DFT results

| Formula | Symmetry | Method | Result |
|---|---|---|---|
| Mg4TiRh5 | P4/mmm | DFT-r2SCAN | interband ε_2 at 3 eV 13; interband ε_2 at 5 eV 7.2 |
| La2CuBi4 | P-4m2 | r²SCAN+rVV10 | interband ε_2 at 3 eV 15; interband ε_2 at 5 eV 8.2 |
| BaNi2Ir | R-3m | DFT-r2SCAN | interband ε_2 at 0.5 eV 27; interband ε_2 at 0.75 eV 27; interband ε_2 at 1 eV 25; interband ε_2 at 1.25 eV 32; interband ε_2 at 1.5 eV 34; interband ε_2 at 2 eV 18 |
| Ca₆Ga₅ | Immm, No. 71 | DFT-r2SCAN | interband ε_2 at 3 eV 8.5; interband ε_2 at 5 eV 4.2 |
| VCrNiPt | Pmmm, No. 47 | DFT-r2SCAN | interband ε_2 at 0.5 eV 46; interband ε_2 at 0.75 eV 40; interband ε_2 at 1 eV 43; interband ε_2 at 1.25 eV 38; interband ε_2 at 1.5 eV 31; interband ε_2 at 2 eV 35 |
| CaYAgGe | F-43m | DFT-r2SCAN | interband ε_2 at 3 eV 13; interband ε_2 at 5 eV 5.1 |
| TiRuAs | Pnma, No. 62 | DFT-r2SCAN | interband ε_2 at 3 eV 17; interband ε_2 at 5 eV 9.2 |
| AgAu₄Zn₂Al | R-3m, No. 166 | DFT-r2SCAN | interband ε_2 at 0.5 eV 34; interband ε_2 at 0.75 eV 31; interband ε_2 at 1 eV 21; interband ε_2 at 1.25 eV 14; interband ε_2 at 1.5 eV 13; interband ε_2 at 2 eV 15 |
| 211 MAX phase Ta₂AlC | - | DFT-r2SCAN | interband ε_2 at 0.5 eV 19; interband ε_2 at 0.75 eV 21; interband ε_2 at 1 eV 20; interband ε_2 at 1.25 eV 19; interband ε_2 at 1.5 eV 19; interband ε_2 at 2 eV 16 |
| CaPdTe | P63mc | DFT-r2SCAN | interband ε_2 at 3 eV 13; interband ε_2 at 5 eV 5.6 |
| WRu2Pt | P4/mmm | DFT-r2SCAN | interband ε_2 at 3 eV 31; interband ε_2 at 5 eV 10 |
| Bi2SbTe | R-3m | r²SCAN+rVV10 | interband ε_2 at 3 eV 2.8; interband ε_2 at 5 eV 0.76 |
| Nb₆WGa | Pm-3, No. 200 | DFT-r2SCAN | interband ε_2 at 3 eV 16; interband ε_2 at 5 eV 12 |
| Ba₂AuSi₂ | C2/m, No. 12 | DFT-r2SCAN | interband ε_2 at 3 eV 10; interband ε_2 at 5 eV 6.4 |
| Ba₅Zn₅In | P-6m2, No. 187 | DFT-r2SCAN | interband ε_2 at 0.5 eV 48; interband ε_2 at 0.75 eV 33; interband ε_2 at 1 eV 34; interband ε_2 at 1.25 eV 32; interband ε_2 at 1.5 eV 22; interband ε_2 at 2 eV 11 |
| YPt2GaGe | P4/nmm | DFT-r2SCAN | interband ε_2 at 0.5 eV 91; interband ε_2 at 0.75 eV 44; interband ε_2 at 1 eV 30; interband ε_2 at 1.25 eV 19; interband ε_2 at 1.5 eV 14; interband ε_2 at 2 eV 8.7 |
| Ca₂NiZn₃Ga₄ | P-4m2, No. 115 | DFT-r2SCAN | interband ε_2 at 0.5 eV 75; interband ε_2 at 0.75 eV 39; interband ε_2 at 1 eV 22; interband ε_2 at 1.25 eV 17; interband ε_2 at 1.5 eV 20; interband ε_2 at 2 eV 14 |
| Ca₃Au₉Sb₂ | Immm, No. 71 | DFT-r2SCAN | interband ε_2 at 0.5 eV 83; interband ε_2 at 0.75 eV 67; interband ε_2 at 1 eV 48; interband ε_2 at 1.25 eV 35; interband ε_2 at 1.5 eV 25; interband ε_2 at 2 eV 19 |
| Fe₂BeP | Fm-3m, No. 225 | DFT-r2SCAN | interband ε_2 at 0.5 eV 32; interband ε_2 at 0.75 eV 8.7; interband ε_2 at 1 eV 4.4; interband ε_2 at 1.25 eV 4.0; interband ε_2 at 1.5 eV 6.5; interband ε_2 at 2 eV 17 |
| YScZr₂ | Amm2, No. 38 | DFT-r2SCAN | interband ε_2 at 0.5 eV 29; interband ε_2 at 0.75 eV 28; interband ε_2 at 1 eV 29; interband ε_2 at 1.25 eV 31; interband ε_2 at 1.5 eV 30; interband ε_2 at 2 eV 31 |
| TiPt₁₂Ga₃ | P4/mmm, No. 123 | DFT-r2SCAN | interband ε_2 at 3 eV 21; interband ε_2 at 5 eV 6.5 |
| NiCu₃ | C2/m, No. 12 | DFT-r2SCAN | interband ε_2 at 3 eV 9.7; interband ε_2 at 5 eV 4.8 |
| AuCu3-type MgPd₃ | - | DFT-r2SCAN | interband ε_2 at 3 eV 10; interband ε_2 at 5 eV 4.5 |
| LaCuBN | P4/nmm | DFT-r2SCAN | interband ε_2 at 0.5 eV 22; interband ε_2 at 0.75 eV 25; interband ε_2 at 1 eV 24; interband ε_2 at 1.25 eV 12; interband ε_2 at 1.5 eV 6.2; interband ε_2 at 2 eV 3.1 |